DFT results

Compound  Symmetry  Theory  Remark  Result
Sr2NbSnO6  P4/m  DFT-PBEsol  -  unit cell volume (10 atoms) 134.7 Å³; volume per atom 13.47 Å³
CsNaPH  P3m1  DFT (r2SCAN)  -  cell volume (4 atoms) 110.2 Å³
BaCdOSe  P63mc  DFT (r2SCAN)  -  cell volume V (8 atoms) 203.7 Å³
AlAs  -  DFT (r2SCAN)  -  cell volume 183.0 Å³; number of formula units Z 4
HfZr2B6  P6/mmm  DFT (r2SCAN)  -  conventional cell volume 91.38 Å³; number of atoms in the cell 9
V3SnN  Pm-3m  vdW-DF3-opt2  -  unit cell volume 64.14 Å³; number of formula units Z 1; volume per atom 12.83 Å³
Ca2TiSnO6  P4/mmm  DFT-PBEsol  -  cell volume (10 atoms) 122.0 Å³
B5P3Sb2  R3m  hybrid DFT (HSE06)  -  volume of the conventional unit cell (hexagonal axes, 30 atoms) 421.0 Å³; volume per atom 14.03 Å³
TiS2  P42/mnm  GFN1-xTB (tight binding)  doubtful: it relaxed to a cell whose proportions differ from the given one's by over 8%  unit-cell volume 109.1 Å³; number of atoms in the cell 6
MnAlSn  P4/nmm  DFT-PBEsol  -  unit-cell volume (Z = 2) 101.1 Å³
NbW3O8  Imm2  r²SCAN+U  -  cell volume V (24 atoms) 284.4 Å³
AgPdP  F-43m  DFT (LDA)  -  unit cell volume 190.7 Å³; number of formula units Z 4
Tl3(CO3)F  P63/m  r²SCAN+rVV10  -  unit cell volume (Z = 2) 281.4 Å³; volume per atom 17.59 Å³
Sn4PbCdSe6  C2/m  DFT-PBEsol  -  conventional cell volume 626.8 Å³; number of formula units Z 2
Pu2TaRh9  P-3m1  PBEsol+D3(BJ)  doubtful: a missing or small moment may come from starting with too little spin, or none  unit-cell volume 173.2 Å³; number of atoms in the cell 12
Lu3ZnPO3F2  R-3m  DFT (r2SCAN)  -  volume of the conventional unit cell (hexagonal axes, 60 atoms) 821.4 Å³
bcc Cu  -  MEAM (force field)  -  cell volume V 23.17 Å³; number of atoms in the cell 2
Cu3Au-type Ni3Sn  -  DFT (LDA)  -  unit cell volume 47.96 Å³; number of formula units Z 1
NiAu2Ag  Cm  EAM (force field)  -  unit cell volume 250.1 Å³; number of formula units Z 4
WTiSe4  P-6m2  GFN1-xTB (tight binding)  doubtful: it relaxed to a cell whose proportions differ from the given one's by over 8%  volume of the conventional unit cell (6 atoms) 112.8 Å³; volume per atom 18.80 Å³
AlInGaAsP2  C2221  DFT (LDA)  -  cell volume 533.3 Å³; number of formula units Z 4
In2AlN3  P63mc  HSEsol  -  unit cell volume 161.5 Å³; number of atoms in the cell 12
InAl3N2As2  Cm  HSEsol  -  volume of the unit cell 261.4 Å³; number of formula units Z 2
CdSn2Zn3O6  Pmm2  MACE-MPA-0+D3(BJ) (machine-learned potential)  -  unit cell volume 191.1 Å³; number of formula units Z 1